Simulation summary

K<sub>4</sub>MgCl<sub>6</sub> (R-3c) by TDDFT on the F centre (PBE0, in an embedded cluster) -> mean energy of the F centre's absorption band by TDDFT 2.86 eV, photon energy of the lowest part of the F centre's band by TDDFT 2.63 eV, splitting of the F centre's band by TDDFT 0.48 eV